Computed values

| Formula | Symmetry | Case | Functional | Remark | Result |
|---|---|---|---|---|---|
| Ag12InSn3 | P4/mmm | neutral Ag-site vacancy (V_Ag) (site 3 of 5), 32-atom host supercell | DFT-HSE06 | - | average DOS within approximately ±0.4 eV of the Fermi level 0.294 states/eV per atom |
| InGa4Bi5 | I-4m2 | fixed InGa4Sb5 cell | DFT-PBEsol | - | average DOS within approximately ±0.2 eV of the Fermi level 0.082 states/eV per atom |
| Ti2Ni2GaBi | I-42d | - | DFT-r2SCAN | - | shear modulus of elasticity 71.9 GPa; elastic modulus (E) 182 GPa; Poisson ratio (ν) 0.27; D_calc 8.15 g/cm³; hydrostatic bulk modulus 131 GPa; universal anisotropy index A^U 0.00 |
| Y2Zn2TaN5 | P1 | - | DFT-r2SCAN | - | cell volume per atom 13 A^3/atom |
| SrNiPb2 | Cmcm | at 3 gigapascals | vdW-DF-cx | - | average DOS within approximately ±0.2 eV of the Fermi level 0.575 states/eV per atom |
| CuIn6Sb2 | P-62m | - | r2SCAN+rVV10 | - | electronic density of states N(E_F) with SO coupling 0.42 per eV per atom |
| Sr3PbO4 | Amm2 | - | mBJ | - | calculated energy band gap 2.9 eV |
| AuOF | R-3 | holes | r2SCAN+SOC | The holes are so heavy that they may hop rather than move in bands, which the calculation assumes | Seebeck coefficient (1e+18 cm⁻³ doping, 300 K) 734 μV/K; Seebeck coefficient (1e+19 cm⁻³ doping, 300 K) 535 μV/K; Seebeck coefficient (1e+20 cm⁻³ doping, 300 K) 338 μV/K; Seebeck coefficient (1e+21 cm⁻³ doping, 300 K) 145 μV/K |
| SnPtS3Se | Cm | - | rVV10 | - | enthalpy of formation -0.4 eV per atom |
| C12H12Br4N2O4 | C2/c | - | r2SCAN+rVV10 | - | 2p-projected electron count per C site in the occupied bands 2.5; occupied C 2p band centre relative to the VBM -5.51 eV; 1s-projected electron count per H site in the occupied bands 0.7; occupied H 1s band centre relative to the VBM -5.42 eV; 2p-projected electron count per O site in the occupied bands 4.5; occupied O 2p band centre relative to the VBM -3.81 eV |
| Ge4Se3S | P-1 | substitutional Zr on the Ge site (Zr_Ge), Wyckoff site 2i, x = 0.24, y = 0.62, z = 0.62 | DD-RSH-CAM | further charges may be stable | zero-phonon transition energy for electron capture by the q = +2 defect 0.87 eV; d_FC (electron capture, initial charge state +2) 0.21 eV; mean energy of the phonons coupled to electron capture by a center of charge +2 21 meV; lower limit of the Huang-Rhys parameter for electron capture at q = +2 9.9; classical barrier for nonradiative electron capture in the +2 charge state 0.53 eV; peak emission energy E_em for electron capture at charge +2 (if radiative) 0.66 eV |
| Hf2ZnN | R-3m | - | DFT-r2SCAN | - | NN Hf–N separation 2.24 Å; NN Hf–Zn separation 2.87 Å |